We ran PET-OMat-S (machine-learned potential) on thallium indium disulfide-III and found that its ΔEf is -0.53 eV/atom.
We ran HSE06 on hexagonal MoO3 (molybdenum(VI) oxide) (P63) and found that its ΔEf is -1.80 eV/atom. In experiments on MoO3 (Pnma), the formation enthalpy is -180 kcal/mol.